Q: What does hybrid DFT (HSE06) give for chalcopyrite zinc tin arsenide?
A: The heat of formation is -0.27 eV/atom.
As measured, it has a formation enthalpy of -58.6 kJ/mol.

Task: estimate the r²SCAN+rVV10 result for C8H5ClO3 [P21/c].
Answer: formation energy relative to the convex hull 283 meV atom⁻¹, crystal binding energy relative to isolated atoms 5.21 eV/atom and density ρ 1.77 g/cm³

Task: estimate the r²SCAN+rVV10 result for InGaSb2 (100) [zincblende (110)] grown on ZnAs2 (010).
Answer: work of separation 0.543 J/m², smallest cross-interface atomic separation 2.59 Å and interface dipole barrier -0.462 eV

Task: estimate the DFT (r2SCAN) result for the (110) face of La-Rh-Al compound LaRhAl2 [Cmcm] (film 11.8 angstroms in thickness).
Answer: specific surface energy 1.44 J/m²

Task: estimate the hybrid DFT (HSE06) result for La on the Al site neighboring Hf on the Al site in α-aluminum oxide [R-3c] (remark: Hf_Al–La_Al(+3) may not be converged).
Answer: total magnetic moment in charge state +3 2 Bohr magnetons

Q: What does r²SCAN+rVV10 shifted to the HSE06 gap give for C24H40N2O12 [P-1]?
A: The refractive index at 589 nm in a direction 34° from the b axis is 1.57, the principal refractive index at 589 nm (axis inclined 40° to c) is 1.69 and the index of refraction at 589 nm along a principal axis tilted 51° from a is 1.81.

Q: What does WC give for ZnAlAsS [R3m] (-1.2% biaxial strain in the (0001) plane)?
A: The calculated minimum direct band gap is 1.347 eV.

Task: estimate the DFT (r2SCAN) result for the Zr-Os-Cu compound Zr3OsCu [Cmcm].
Answer: electronic density of states N(E_F) with SO coupling 0.82 per eV per atom and E_coh (SOC) 6.00 eV/atom

Q: What does r²SCAN+rVV10 give for CdPuO2(TeO3)2 [C2/m]?
A: The local magnetic moment on Pu is 1.65 Bohr magnetons.

Q: What does r²SCAN+rVV10 shifted to the HSE06 gap give for the lithium plutonium chloride LiPuCl6 [P-31m]?
A: The calculated energy difference ΔE (absorption onset minus band gap) is 0.21 eV, the optical absorption edge at 10 μm⁻¹ (direct transitions only) is 2.96 eV, the optical absorption coefficient for vertical transitions at a wavelength of 589 nm is 0.00 per μm and the ideal solar conversion efficiency of a 0.5 micron thick PV cell without phonon-assisted absorption is 15.9 %.

Q: What does r²SCAN with spin–orbit coupling give for hexagonal terbium trihydride (remark: The undoped crystal's own electrons and holes change the coefficient by 10 μV/K or more up to 10¹⁹ per cm³ at 300 K, up to 10¹⁹ at 600 K and up to 10²⁰ at 900 K, and the second set's often at heavier doping and lower temperature too. Those values hang on the gap, and on giving electrons and holes the same relaxation time. r2SCAN can close a real gap. In the DFT code and without spin-orbit coupling, HSE06 gives these bands a gap of 0.27 eV)?
A: The intrinsic Seebeck coefficient at room temperature is 16 uV/K, the intrinsic Seebeck coefficient at 600 K is 16 uV/K and the intrinsic Seebeck coefficient at 900 K is 15 uV/K.

Task: estimate the DFT (r2SCAN) result for the (100) face of La2W2Si2C [C2/m] (terminated by a half-occupied layer of La over Si).
Answer: work function Φ 3.63 eV